When Mn1 Rh1 Si1 Ti1 (F-43m) is calculated with HSE06, the unit cell volume is 199.4 Å³ and the number of formula units Z is 4. When Cs2 Hf1 Li2 Se4 (C222) is calculated with r2SCAN+rVV10, the unit cell volume (Z = 2) is 558.2 Å³. We ran PET-OMat-S+D3(BJ) (machine-learned potential) on ordered Sn<sub>2.5</sub>Ge<sub>0.5</sub>C<sub>2</sub> (I-4) and found that its unit cell volume (20 atoms) is 362.1 Å³. We ran r2SCAN+U+rVV10 on CoIBr (I4122) and found that its unit cell volume (24 atoms) is 822.5 Å³. When Au1 Pt1 Rh1 Zr1 (Pmmm) is calculated with r2SCAN+SOC, the unit cell volume (4 atoms) is 65.32 Å³. When SiF4 (I-43m) is calculated with vdW-DF2, the unit cell volume is 153.0 Å³ and the number of formula units Z is 2. When TlAc2CoO6 (P4mm) is calculated with r2SCAN+U, the unit cell volume (Z = 1) is 154.4 Å³ and the volume per atom is 15.44 Å³. When Mo1 V6 (P-1) is calculated with r2SCAN, the unit cell volume is 95.30 Å³, the number of formula units Z is 1 and the volume per atom is 13.61 Å³. We ran CHGNet 0.3.0 (machine-learned potential) on WP (I41md) and found that its unit cell volume (Z = 4) is 115.7 Å³. When Li1 Pd1 (Fd-3m) is calculated with r2SCAN, the unit cell volume (32 atoms) is 452.5 Å³. We ran EAM (force field) on θ-Al<sub>2</sub>Cu and found that its unit cell volume is 176.6 Å³ and its number of atoms in the cell is 12. We ran r2SCAN+rVV10 on Ga4 Li1 Y1 (P-6m2) and found that its unit cell volume (6 atoms) is 109.1 Å³ and its volume per atom is 18.19 Å³.